| Crystal | Symmetry | Theory | Electron density of states mass [m_e] | Effective density of conduction states at 300 K [per cm³] | Distance to the next conduction band [eV] | Hole mass [m_e] | Hole density of states mass [m_e] | Effective density of valence states at 300 K [per cm³] |
|---|---|---|---|---|---|---|---|---|
| monoclinic SnBi2Cs2S6 | No. 12 | r2SCAN+rVV10 | 1.4 | 4.2e+19 | 1.18 | 0.85 | 3.2 | 1.5e+20 |